InGaB2N3Sb [Cm] by r2SCAN => ρ_calc 4.733 g/cm³, average nearest-neighbor distance 1.773 Å, lattice parameter a 14.51 Å, cell parameter along the b axis 2.684 Å, c-axis lattice parameter 7.189 Å, lattice angle β of the conventional cell 112.0 deg
NbP (101) [I41md] grown on TlSe (110) [I4/mcm] by r²SCAN+rVV10 => shortest nearest-neighbour distance across the interface 2.23 Å, interface dipole potential step ΔV 0.21 eV
a-(In2O3)0.342(SiO2)0.349(SnO2)0.309 by r²SCAN+rVV10 (remark: a learned potential made the glass; this method failed its lab check; its conductivities tend to be low) => κ_AF at 300 K 0.641 W/(m·K), thermal diffusivity at 300 K 0.278 mm²/s
Ag7Pt [Fm-3m] by PET-OMAD-S (machine-learned potential) => Hill shear modulus 45.94 GPa, VRH Young's modulus 123.6 GPa, C11 169.1 GPa, C12 115.6 GPa, C44 65.99 GPa, ν_H 0.346
half-Heusler TiPtGe [F-43m, cubic], uniaxial ε_[110] = +1.5%, ε_⊥ = 0 by PBEsol => m_h* (harmonic average over directions) 0.683 m_0, strain energy per atom 3.179 meV atom⁻¹, uniaxial tensile stress (negative in compression) 3.873 GPa
hcp erbium by r²SCAN+rVV10 => lattice parameter a 3.531 Å, c-axis lattice parameter 5.650 Å; vs measured: a = 3.559, c = 5.595 Å (hexagonal close-packed)
ScRh3Si7 [R-3c, rhombohedral], (10-11) facet, terminated by RhSi over Sc by r2SCAN => vacuum work function 4.34 eV
FeAlO(PO4) [P21/c, monoclinic] by r²SCAN+U and HSE06 => high-frequency dielectric constant 2.57, phonon contribution to the static permittivity 3.10, real part of the refractive index 1.60, birefringence 0.030, reflectance in the transparent region below the gap 0.054, high-frequency polarizability α_∞ 8.41 Å³ per formula unit
Cs3Mn2I8 [R-3m, rhombohedral] by r²SCAN+U+rVV10 => saturation magnetic polarisation J_s 0.18 T, electron spin polarisation at ε_F 100 %
LaCu9Sn4 [I4/mcm, tetragonal] by r2SCAN => Fermi-level DOS including spin-orbit effects 0.23 per eV per atom
chalcopyrite lithium indium telluride, +2.4% (110) biaxial strain, out-of-plane dimension fixed by PBEsol => strain energy per atom 6.800 meV atom⁻¹, ⟨σ_∥⟩ (tension positive) 1.336 GPa
AgTaO3 (silver tantalate) [R3c, rhombohedral] by optB88-vdW => formation energy per atom -2.23 eV atom⁻¹
Tl2AgMoCl6 [R-3m] by r²SCAN+U+rVV10 => formation energy per atom -1.12 eV atom⁻¹
Li3Rh4As [R-3m, rhombohedral] by r2SCAN => lowest principal value of ρ_e-ph at 300 K from the r2SCAN functional 13.68 μΩ cm, r2SCAN electrical resistivity anisotropy ratio (max/min) 1.10, electrical resistivity due to phonon scattering at 77 K, calculated with Ziman's formula and the r2SCAN functional 2.73 μΩ cm, r2SCAN phonon-limited TCR at 300 K 0.354 % per K, Drude relaxation time at 300 K (r2SCAN) 9.9 fs, r2SCAN plasma frequency 5.91 eV
K2FeF5 [Pnma] by r²SCAN+U => number of 3p electrons per potassium atom in filled states 6.0, barycentre of the filled part of the K 3p band referenced to the valence band edge E_v -10.13 eV, number of 3d electrons per iron atom in filled states 5.5, barycentre of the filled part of the Fe 3d band referenced to the valence band edge E_v -4.92 eV, number of 2p electrons per fluorine atom in filled states 5.7, barycentre of the filled part of the F 2p band referenced to the valence band edge E_v -1.97 eV
NbVS4 [Pm] by r²SCAN+rVV10 => EFG V_zz (Nb) -9.51 ×10²¹ V/m², Nb quadrupolar asymmetry parameter η_Q 0.20, Nb quadrupolar coupling constant C_Q (absolute value) 73.6 MHz, highest NQR transition frequency for Nb 12.2 MHz, EFG V_zz (V) -4.86 ×10²¹ V/m², V quadrupolar asymmetry parameter η_Q 0.58
V2O3 (vanadium(III) oxide) [Ibca, orthorhombic] by r²SCAN+U => ρ_calc 4.78 g/cm³, formation energy with respect to competing phases -46 meV atom⁻¹; vs measured: V2O3 (corundum, R-3c): density 4.87 g/cm³ (given as specific gravity)
ScZr3N [Pm-3m, cubic], single indium impurity atom by r2SCAN => E_sol(In_Sc) -1.27 eV, enthalpy of solution of In substituting for Sc at the solubility limit 0.34 eV, relaxation volume of In on the Sc site -2.0 Å³
orthorhombic aluminum tungstate by MS2 => formation energy per atom -2.41 eV atom⁻¹
VNi9Si2 [P4/mmm, tetragonal] by r2SCAN => stiffness matrix element C11 351 GPa, stiffness matrix element C12 181 GPa, stiffness matrix element C13 189 GPa, stiffness matrix element C33 337 GPa, stiffness matrix element C44 147 GPa, stiffness matrix element C66 145 GPa
Cu2ZnPbSe4 [I-4, tetragonal], P = 2 GPa by r²SCAN-L => density of electronic states g(E) within roughly 0.2 eV on either side of the Fermi level 0.277 states/eV per atom
Ag2Cr3SbS8 [R-3m] by r2SCAN => number of 5p electrons per antimony atom in filled states 2.4, number of 3p electrons per sulfur atom in filled states 4.7, barycentre of the filled part of the S 3p band referenced to the valence band edge E_v -3.23 eV
SrMg4 [I4/m], (100) surface, 10.8 Å film by PET-OMAD-S (machine-learned potential) (remark: doubtful: the cells may differ in a second way, such as a distortion that only some of them made, so their differences needn't come from the stated change) => γ_surf 0.46 J/m^2
TlAgNpSe3 [Cmcm] by r²SCAN+rVV10 => number of 6s electrons per thallium atom in filled states 1.9, barycentre of the filled part of the Tl 6s band referenced to the valence band edge E_v -4.35 eV, number of 6p electrons per thallium atom in filled states 0.9, number of 4d electrons per silver atom in filled states 9.7, barycentre of the filled part of the Ag 4d band referenced to the valence band edge E_v -3.90 eV, number of 6d electrons per neptunium atom in filled states 2.3